PBEsol+DMFT run on Co5Ge in Amm2 finished: largest lasting moment of a d shell in the paramagnet = 0.672 μB, largest instantaneous moment of a d shell = 1.567 μB, mass enhancement of the quasiparticles = 2.102
PBEsol+DMFT run on (100) intermetallic Co2Zn2Ga surface in P4/mbm, no. 127, 5.9 Å film finished: largest lasting moment of a d shell in the paramagnet = 0.950 μB, largest instantaneous moment of a d shell = 1.556 μB, mass enhancement of the quasiparticles = 2.359
PBEsol+DMFT run on intermetallic Ru5Pt3 in C2/m, no. 12 finished: largest lasting moment of a d shell in the paramagnet = 0.192 μB, largest instantaneous moment of a d shell = 1.605 μB, mass enhancement of the quasiparticles = 1.195
PBEsol+DMFT run on Fe6ZnGe (iron zinc germanide) in P4/mmm, no. 123 finished: largest lasting moment of a d shell in the paramagnet = 1.871 μB, largest instantaneous moment of a d shell = 2.358 μB
PBEsol+DMFT run on RhAl3 in P63/mmc finished: largest lasting moment of a d shell in the paramagnet = 0.000 μB, largest instantaneous moment of a d shell = 1.109 μB, mass enhancement of the quasiparticles = 1.016
PBEsol+DMFT run on B2 CoFe in Pm-3m, no. 221 finished: largest lasting moment of a d shell in the paramagnet = 2.403 μB, largest instantaneous moment of a d shell = 2.672 μB
PBEsol+DMFT run on intermetallic RuCo3CuAl3 in P4mm, no. 99, Ga_{Al} defect (next to 8 Al, 4 Co, 1 Cu and 1 Ru), 1 in 12 finished: largest lasting moment of a d shell in the paramagnet = 1.241 μB, largest instantaneous moment of a d shell = 1.720 μB
PBEsol+DMFT run on intermetallic Sc4TiCd5 in P4/mmm, no. 123, +0.5% biaxial strain in the (110) plane finished: largest lasting moment of a d shell in the paramagnet = 0.811 μB, largest instantaneous moment of a d shell = 1.915 μB, mass enhancement of the quasiparticles = 1.222
PBEsol+DMFT run on Fe2Si in P-62m, (10-10) surface, 5.6 Å film finished: largest lasting moment of a d shell in the paramagnet = 2.212 μB, largest instantaneous moment of a d shell = 2.526 μB
PBEsol+DMFT run on intermetallic MoCo5 in Cmmm, no. 65, +3% biaxial strain in the (100) plane finished: largest lasting moment of a d shell in the paramagnet = 0.665 μB, largest instantaneous moment of a d shell = 1.784 μB, mass enhancement of the quasiparticles = 2.006
PBEsol+DMFT run on intermetallic Sc5Co4Ga in P4/mmm, no. 123 finished: largest lasting moment of a d shell in the paramagnet = 0.232 μB, largest instantaneous moment of a d shell = 1.427 μB, mass enhancement of the quasiparticles = 1.440
PBEsol+DMFT run on Ti4N (titanium nitride) in Pm-3m, no. 221, F_{N} defect, 25% F finished: largest lasting moment of a d shell in the paramagnet = 0.257 μB, largest instantaneous moment of a d shell = 1.703 μB